Computed values

1. Fe₃Nb₄Ge (Im3̄m): DFT (r2SCAN) (remark: the magnetic order is undecided) largest local moment 2.40 Bohr magnetons, volume magnetization μ0M 0.00 T, spin polarization ratio at the Fermi energy (absolute value) 0.00 %, lowest energy among non-FM spin configurations, referenced to FM -2 meV per magnetic atom
2. 2H-WSe₂, silicon interstitial defect, growth conditions giving the lowest defect formation energy: r2SCAN+rVV10 with HSE06 band edges (remark: further charges may be stable) defect formation energy ΔHD,q (q = +2, EF = EV) 2.91 eV, defect formation energy ΔHD,q (q = +1, EF = EV) 3.72 eV, defect formation energy ΔHD,q (q = 0, EF = EV) 4.38 eV, defect formation energy ΔHD,q (q = -1, EF = EV) 5.15 eV, defect formation energy ΔHD,q (q = -2, EF = EV) 6.01 eV
3. MoY₂O₆ (C2/c): DFT (r2SCAN) modulus of rigidity (G) 57.2 GPa, Young's modulus of elasticity 149 GPa, ν 0.30, calculated density 5.35 g cm⁻³, bulk modulus (K) 124 GPa, universal elastic anisotropy index 0.49
4. BiSn₃Ir₄Sr₂ (P4̄m2): DFT (r2SCAN) magnitude of the Bi quadrupole coupling constant 268 MHz, highest nuclear quadrupole resonance frequency of bismuth 44.7 MHz
5. Au₄Ca₃Ge₂ (C2/m): DFT (r2SCAN) DOS at the Fermi level 0.44 per eV per atom
6. Zn₃CdSe₄ (P4̄3m), hydrogen interstitial defect: the study of a defect (r2SCAN, against HSE06's band edges) mid-gap defect formation energy in the most favourable chemical-potential limit 1.75 eV
7. orthorhombic Cu₈SiSe₆, aluminum-for-silicon substitution: hybrid DFT (HSE06) (remark: By its imaginary polar vibration the perfect crystal would distort at 0 K, and these numbers are for the undistorted form) (0/-) thermodynamic transition level above the valence band edge 0.03 eV, (0/-) thermodynamic transition level below the conduction band edge 1.26 eV
8. ZnPtAuHf (F4̄3m): DFT (LDA) density of states within about 0.2 eV of the Fermi energy 0.470 states/eV per atom, average electron speed at the Fermi level 6.859 10⁵ m/s
9. SnCuO₃ (P2₁): r2SCAN+rVV10 largest local moment 0.60 Bohr magnetons, volume magnetization μ0M 0.00 T, spin polarization ratio at the Fermi energy (absolute value) 0.00 %, lowest energy among non-FM spin configurations, referenced to FM -70 meV per magnetic atom
10. Hf2V3Pt (R-3m): DFT (r2SCAN) mean Bader atomic volume of hafnium 15.1 Å^3, mean Bader atomic volume of vanadium 14.2 Å^3, mean Bader atomic volume of platinum 24.8 Å^3
11. Ga₃TlRb₂F₁₂ (R3̄m): DFT (r2SCAN) band gap Eg neglecting spin-orbit coupling (r2SCAN) 5.14 eV
12. CoFe₃ (P4/nmm): DFT (r2SCAN) ħω_p 6.21 eV, RMS Fermi velocity 6.26 ×10⁵ m/s, ρλ 10.3 ×10⁻¹⁶ Ω m², lowest free-carrier plasma energy 6.14 eV, maximum plasma frequency 6.24 eV, ρ0λ along the best axis 9.54 ×10⁻¹⁶ Ω m²
13. Y3NbO7 (C2221), at 300 K: DFT (r2SCAN) lattice thermal conductivity κL of an individual 100 nm crystallite along the a axis 1.7 W m-1 K-1, lattice thermal conductivity κL of an individual 100 nm crystallite along the b axis 1.8 W m-1 K-1, c-axis lattice thermal conductivity of a single 100 nm grain 2.3 W m-1 K-1
14. Mn₃Nb₂Sc (P4/mmm), P = 2 GPa: DFT-PBEsol density of states within about 0.2 eV of the Fermi energy 0.915 states/eV per atom, degree of spin polarisation around EF -43.76 %, largest local spin magnetic moment μ_spin 0.564 Bohr magnetons
15. MgBa₃GeN₄ (Pnna): DFT (r2SCAN) bulk elastic modulus 71 GPa
16. Sc5Co (C2/m): DFT (r2SCAN) largest local moment 1.28 Bohr magnetons, volume magnetization μ0M 0.08 T, spin polarization ratio at the Fermi energy (absolute value) 34 %, lowest energy among non-FM spin configurations, referenced to FM 8 meV per magnetic atom
17. TiZrSc₂P₄ (P2/m): DFT (r2SCAN) bulk elastic modulus 121 GPa
18. AlRh₂CaSi (I4mm), P = 5 GPa: DFT (LDA) density of states within about 0.2 eV of the Fermi energy 0.431 states/eV per atom
19. Zn₄Pt₂Pd (I4/mmm): DFT (r2SCAN) (remark: elastically unstable) calculated density 11.6 g cm⁻³
20. Ba₃CoC₃N₃ (P6₃/m): DFT (r2SCAN) 298 K rms displacement ⟨u_c²⟩^(1/2) of nitrogen atoms 0.117 angstrom, √⟨u_⊥c²⟩ of N at 298 K 0.130 angstrom
21. BaSb2O6 (P-31m), N on O's site, in the growth that favours it most: r2SCAN with HSE06 band edges defect formation energy at mid-gap 3.40 eV
22. TiAl₁₀Ba₃O₂₀ (C2/m): DFT (r2SCAN) volume 12.4 Å^3/atom
23. Ta₂HfGaN₂ (P6₃/mmc): DFT (r2SCAN) D(EF) with spin-orbit interaction 0.35 per eV per atom
24. ZnAg₂Au (P4/mmm): hybrid DFT (HSE06) lowest Γ-point phonon frequency excluding acoustic modes (imaginary reported as negative) 83.02 cm⁻¹
25. tetragonal InKRb₂F₆: DFT (r2SCAN) calculated density 3.90 g cm⁻³
26. K₃AsO₃Se (P2₁/m): DFT (r2SCAN) energy above the convex hull 0.0 meV per atom, energy of cohesion 3.73 eV per atom, calculated density 3.01 g cm⁻³
27. Bi₄Sr₁₀O₃ (I4/mmm): r2SCAN+rVV10 L* value 55, CIE a* -5, yellowness (b*) -13, CIELAB chroma C* 14
28. ScGaCu₂O₄ (P3̄m1), at the lattice parameters of Cu₂GaAlO₄: GW (G₀W₀@PBE) calculated VBM–CBM gap 2.65 eV
29. Ga₂Ag₂Te₃Se (C2), tellurium vacancy, at (0, 0.71, 0), Wyckoff 2a: hybrid DFT (HSE06) (2+/0) thermodynamic transition level above the valence band edge 0.40 eV, (2+/0) thermodynamic transition level below the conduction band edge 0.86 eV, (0/-) thermodynamic transition level above the valence band edge 0.82 eV, (0/-) thermodynamic transition level below the conduction band edge 0.44 eV, (-/2-) thermodynamic transition level above the valence band edge 0.99 eV, (-/2-) thermodynamic transition level below the conduction band edge 0.27 eV
30. Pca21 HfO2(110) on P-4m2 AlInP2(100) [zincblende (110)]: r2SCAN+rVV10 with HSE06 band edges valence band step from the substrate to the film -3.39 eV, conduction band step from the substrate to the film 0.46 eV
31. Cs₃TaO₈ (I4̄2m), temperature: 300 K: DFT (r2SCAN) frequency at 50% cumulative lattice thermal conductivity 31 cm⁻¹, frequency at 90% cumulative lattice thermal conductivity 81 cm⁻¹
32. Hg₂MgS₃ (Immm), at the lattice parameters of MgCd₂S₃: DFT (r2SCAN) (remark: without LO-TO splitting) ω_max(Γ) 253 cm⁻¹